formula; symmetry; theory; total magnetization per formula unit [μB]
CoRbO2; R-3m, rhombohedral; PBE; 0.00